| Crystal | Symmetry | Method | Result |
|---|---|---|---|
| TiP (titanium(III) phosphide) | No. 194 | r²SCAN | volume of the unit cell 123.8 Å³; number of formula units Z 4 |
| Au2Nb2Ta | No. 139 | PET-MAD-S 1.6 (machine-learned potential) | volume of the unit cell 177.0 Å³; number of formula units Z 2; volume per atom 17.70 Å³ |
| AlCoH2O4 | No. 8 | optPBE-vdW | volume of the unit cell 132.2 Å³; number of atoms in the cell 16; volume per atom 8.263 Å³ |
| Au5In | No. 25 | PBEsol | volume of the unit cell 213.4 Å³; number of atoms in the cell 12 |
| As3SbTe6 | No. 8 | r2SCAN+rVV10 | volume of the unit cell 610.8 Å³; number of atoms in the cell 20; volume per atom 30.54 Å³ |
| CuF2O2Sr2 | No. 69 | SevenNet-l3i5 (machine-learned potential) | volume of the unit cell 415.6 Å³; number of formula units Z 4 |
| HfN2Zn | No. 141 | r²SCAN | volume of the unit cell (16 atoms) 180.5 Å³; volume per atom 11.28 Å³ |
| AuInPd2 | P4/mmm | vdW-DF2 | volume of the unit cell (4 atoms) 77.10 Å³ |
| FeH4Na2 | No. 139 | LDA | volume of the unit cell (Z = 2) 123.0 Å³ |
| AuNbS2 | No. 187 | r²SCAN | volume of the unit cell (Z = 1) 75.16 Å³ |
| Br6CdCs2Pd | No. 139 | HSE06 | volume of the unit cell 711.4 Å³; number of formula units Z 2 |
| rhombohedral diantimony triselenide | - | r2SCAN+D4 | volume of the unit cell (hexagonal axes, 15 atoms) 410.7 Å³ |